DFT results

| Formula | Space group | Method | Result |
|---|---|---|---|
| TiInNaF$_6$ | P312 | PET-OMat-S (machine-learned potential) | cell volume V 162.8 Å³; number of formula units Z 1 |
| Cu$_2$Ag$_4$Fr$_2$Te$_3$S | Cm | r2SCAN meta-GGA | unit cell volume 882.6 Å³; number of formula units Z 2 |
| 4H-germanium | - | GFN1-xTB (tight binding) | conventional cell volume 195.1 Å³; number of atoms in the cell 8 |
| Mn3WO6 | R3 | r2SCAN+U+rVV10 | unit cell volume (hexagonal axes) 341.7 Å³; number of formula units Z 3 |
| AlAu$_2$Mg | Fm-3m | HSE06 hybrid DFT | conventional cell volume (Z = 4) 268.5 Å³ |
| Ni$_5$NaO$_6$ | C2/m | PBE+U | unit cell volume (Z = 2) 230.4 Å³ |
| HfAg$_2$SiO$_5$ | P2$_1$/c | r2SCAN meta-GGA | cell volume V (Z = 8) 970.6 Å³ |
| NaLaTi$_2$O$_6$ (sodium lanthanum titanate) | Amm2 | DFT (PBE) | unit cell volume (20 atoms) 239.4 Å³; volume per atom 11.97 Å³ |
| Ba$_6$N$_3$I$_2$Cl | P-3m1 | r2SCAN+rVV10 | volume of the unit cell 359.0 Å³; number of atoms in the cell 12; volume per atom 29.92 Å³ |
| CdAgPdBa | R3m | MACE-MPA-0 (machine-learned potential) | conventional cell volume (hexagonal axes, Z = 3) 332.6 Å³ |
| Ge$_3$Si$_2$C$_7$ | Cm | DFT (PBE) | unit-cell volume (24 atoms) 266.9 Å³ |
| Gd6PtAg2 | P-62m | r2SCAN meta-GGA | cell volume (Z = 1) 247.8 Å³ |
| Ta$_3$AlN$_4$ | Pm-3m | r2SCAN meta-GGA | volume of the conventional unit cell 82.64 Å³; number of atoms in the cell 8 |
| beta-Li2TiO3 | C2/c | HSE06 hybrid DFT | volume of the conventional unit cell (Z = 8) 420.5 Å³; volume per atom 8.760 Å³ |
| Zn$_2$SrGe$_2$O$_7$ | C2/c | r2SCAN meta-GGA | unit cell volume (96 atoms) 1292 Å³; volume per atom 13.46 Å³ |
| CuMn$_2$P$_2$O$_8$ | P-1 | r2SCAN+U | cell volume 153.8 Å³; number of formula units Z 1; volume per atom 11.83 Å³ |